Simulation summary

a dielectric-dependent hybrid with spin–orbit coupling run on β-Al1.25In0.25Ga0.5O3/β-AlGaO3 on β-Ga2O3(−201) finished: ΔEc (β-AlGaO3 relative to β-Al1.25In0.25Ga0.5O3) = 0.030 eV, theoretical bandgap of β-Al1.25In0.25Ga0.5O3 = 5.958 eV, theoretical bandgap of β-AlGaO3 = 6.054 eV
r²SCAN+rVV10 run on Fm-3m LaBi(100) on P-4m2 Ga2AsP(100) [zincblende (110)] finished: shortest nearest-neighbour distance across the interface = 2.64 Å, dipole potential step across the interface = -0.82 eV